Calculated properties

Measurements on MgTiO3 (R-3) find a linear thermal expansion coefficient of 9.2 10⁻⁶/K (313 to 673 K, commercial dielectric ceramic grade) and a heat capacity of 91.5 J/(mol K) (298 K). Measurements on MgTiO3 (geikelite, R-3) find a standard entropy of 74.6 J/(mol K) (298.15 K).
Task: estimate the DFT-PBEsol result for lithium niobate-type MgTiO3.
Answer: lowest Γ-point phonon frequency excluding acoustic modes (imaginary reported as negative) 241.9 cm-1, ⟨ε∞⟩ 5.157, mean coefficient of linear thermal expansion at T = 300 K 7.539 ppm/K, average Grüneisen parameter at 300 K 1.283, constant-pressure heat capacity at 300 K 93.30 J/(mol K) and standard entropy at 298.15 K 75.15 J/(mol K)